Compound, Symmetry, Method, Reflectance (450 nm) [%], Reflectance (550 nm) [%], Reflectance (633 nm) [%], Reflectance (650 nm) [%]
Cu2 Mg1 Rh1 Sc4, "R-3m, no. 166", DFT (r2SCAN), 41, 47, 51, 51
Ge1 Ir1 Y1, "P4/nmm, no. 129", DFT (r2SCAN), 51, 51, 47, 46